| compound | symmetry | system | theory | remark | net moment [μB/atom] |
|---|---|---|---|---|---|
| Cu1 F3 | No. 12 | (001) plane strained biaxially by -2.4% | mTASK | - | 0.50 |
| Mn6 S4 Se1 Te1 | No. 8 | - | HSE | not the ground state | 2.50 |
| monoclinic Fe₄Al₁₃ | - | - | vdW-DF2 | - | 0.00 |
| Al8 Fe3 Pd4 | No. 139 | - | r²SCAN | - | 0.10 |